Calculated properties

n = 3 Ruddlesden-Popper Ca4Ti3O10 / r²SCAN / formation energy -3.4 eV per atom [experimental value: formation enthalpy -5664.7 kJ/mol, or -3.4536 eV/atom (298 K)]
cubic aluminum phosphate [I-43d, No. 220] / r²SCAN+rVV10 / formation energy -2.9 eV per atom [experimental value: AlPO4 (hexagonal, P3121): formation enthalpy -1734 kJ/mol (298.15 K)]
orthorhombic RbY2CuS4 [Cmcm, No. 63] / HSE / formation energy -1.9 eV per atom
rhombohedral HgB2ZrO6 [R-3, No. 148] / GGA-PBE / formation energy -2.3 eV per atom